GeVSe3 in P2_1/m, monoclinic | r2SCAN+rVV10 (remark: metallic, and in good metals electrons carry most of the heat) | bulk-to-shear modulus ratio: 1.84 | longitudinal speed of sound: 3.54 km/s | transverse sound velocity: 1.99 km/s | average sound velocity: 2.21 km/s | Debye temp.: 236 K | minimum lattice contribution to the thermal conductivity: 0.54 W/m-K